* AuCuIr [P4/nmm, No. 129]: r2SCAN meta-GGA stiffness matrix element C11 359 GPa, stiffness matrix element C12 138 GPa, stiffness matrix element C13 156 GPa, stiffness matrix element C33 220 GPa, stiffness matrix element C44 43.2 GPa, stiffness matrix element C66 82.4 GPa
* BaSn(PO4)2 [C2/m]: r2SCAN meta-GGA shear modulus 42 GPa, elastic modulus (E) 104 GPa
* antiperovskite Ca3OSn, (2 1 0)-oriented surface, top layer Ca2O, then CaSn, from the bulk band edges: HSE06 hybrid DFT surface ionization potential 2.5 eV
* Pm-3m KHgF3(110)/Fm-3m SnTe(110): r²SCAN+rVV10 interface separation energy 0.988 J/m^2, minimum distance across the interface d_min 2.06 Å, interface dipole potential step ΔV 0.543 eV
* CuNiPd6 [C2/m, No. 12]: r2SCAN meta-GGA calculated band gap 0.0 eV
* Tl2AgCuCl6 [I4/mmm]: r²SCAN+U+rVV10 mean atoms-in-molecules (AIM) basin volume for Tl 30.1 Å^3, mean atoms-in-molecules (AIM) basin volume for Ag 15.4 Å^3, mean atoms-in-molecules (AIM) basin volume for Cu 10.2 Å^3, mean atoms-in-molecules (AIM) basin volume for Cl 25.6 Å^3
* P3Sc3Zr [P2_13, No. 198]: r2SCAN meta-GGA λ at the reflectance dip 490 nm, reflectivity at the bottom of the spectral dip 33 %
* Bi6Ti3TeO18 [P1], Ti vacancy, site 1a at 0.36 0.04 0.78: r²SCAN with HSE06 band edges (2-/4-) level relative to the valence band maximum 1.49 eV, (2-/4-) level's depth below the conduction band minimum 2.25 eV
* 4H-silicon carbide, phosphorus-for-silicon substitution next to hydrogen at an interstitial site (P_Si–H_i): HSE06 hybrid DFT spin magnetic moment in the +2 charge state 0 μ_B, spin magnetic moment in the 0 charge state 0 μ_B
* Sn11Y5 [Immm, No. 71]: r2SCAN meta-GGA interband part of Im ε(ω) at a photon energy of 3 eV 15, interband part of Im ε(ω) at a photon energy of 5 eV 6.9
* Na4Se4Sn [P-42_1c, No. 114]: HSE06 hybrid DFT calculated band gap 2.5 eV [expt.: Na4Se4Sn (tetragonal): band gap = 2.17 eV (single crystal)]
* KNdTe2 [R-3m]: r²SCAN and r²SCAN+rVV10 ε_∞ 6.10, ionic contribution to the dielectric constant 6.72, refractive index (RI) 2.47, double refraction 0.421, sub-gap reflectivity R 0.179, α_e 22.2 Å³ per formula unit